| crystal | symmetry | theory | volume of the unit cell [Å³] | number of formula units Z |
|---|---|---|---|---|
| Nb4AsP3 | C2 | GGA-PBE | 262.3 | 2 |